Fe6SiSnGe [P-6, #174] by SCAN -> DOS within ~0.4 eV of E_F 0.497 states/eV per atom, spin polarization P close to the Fermi level -58.71 %, largest local spin magnetic moment μ_spin 2.529 Bohr magnetons, mixing energy relative to Fe6SiGe2 and Fe6SiSn2 in the P-62m structure 6.313 meV atom⁻¹
BaSeS2 [P-421m, #113] by r2SCAN + spin-orbit coupling -> undoped a-axis Seebeck coefficient at 900 K -398 μV/K, undoped thermopower at 900 K with ∇T along c -345 μV/K
Co3Mo8N12 [P-31m] by DFT (r2SCAN) -> enthalpy of formation -0.47 eV per atom
Na3Tl3MgI8 [R-3m, #166] by r2SCAN+rVV10 -> number of 6s electrons per thallium atom in filled states 2.0, thallium 6s band centre (filled states only, valence band top at zero) -4.17 eV, number of 6p electrons per thallium atom in filled states 0.9, number of 5p electrons per iodine atom in filled states 5.5, iodine 5p band centre (filled states only, valence band top at zero) -1.75 eV
Ba2TiPtO6 [Fm-3m, #225] by DD-r2SCANH+SOC -> computed minimum direct band gap 2.440 eV
SrRh2O6 [P-31m, #162] by DFT (r2SCAN) -> E_above_hull 34 meV atom⁻¹, energy of cohesion 4.62 eV per atom, density 5.21 g/cc
GaTi4Ge2SbO16 [Pmma] by r2SCAN+rVV10 -> V/N 10.2 Å³ per atom
Ga2Nb3S6 [R32] by r2SCAN+rVV10 -> ratio of absorption cross-section to particle volume for a small sphere suspended in water at wavelengths of 400 to 700 nm 7.5 μm²/μm³, ratio of absorption cross-section to particle volume for a small sphere suspended in water at wavelengths of 700 to 1350 nm 0.95 μm²/μm³